Calculated properties

Task: estimate the r2SCAN+rVV10 result for the (0001) surface of HoHI2 in P63/mmc (remark: 4f levels left out).
Answer: surface electron affinity Eea calculated with a semilocal XC functional 2.78 eV and surface ionisation energy I at the semilocal level 5.98 eV

Q: What does hybrid DFT (HSE06) give for V4AuCuC2 (vanadium gold copper carbide) in P-6m2?
A: The electronic DOS in a window of about ±0.2 eV centered on the Fermi energy is 0.550 states/eV per atom.

Task: estimate the hybrid DFT (HSE06) result for O substituting for N (site 2 of 3) in Hf3Zr4N7 in R3 (1 in 14).
Answer: electronic DOS in a window of about ±0.4 eV centered on the Fermi energy 0.281 states/eV per atom

Task: estimate the DFT (r2SCAN) result for ZrPdCu in I4mm.
Answer: reflectance (λ = 450 nm) 41 %, reflectance (λ = 550 nm) 48 %, reflectance (λ = 633 nm) 48 % and reflectance (λ = 650 nm) 48 %